At the r²SCAN level, orthorhombic LiOPV (Pmma, #51) shows a cell volume V of 106.5 Å³ and a number of atoms in the cell of 8.
According to r²SCAN, trigonal CrO8RbS2 (P-3, #147) has a cell volume V (Z = 1) of 165.9 Å³.
At the PET-OMat-S (machine-learned potential) level, Nb2Co3Ge (P63/mmc) shows a cell volume V (12 atoms) of 159.2 Å³.
At the r²SCAN level, RbTlF4 (Pbcm) shows a cell volume V (Z = 4) of 435.4 Å³.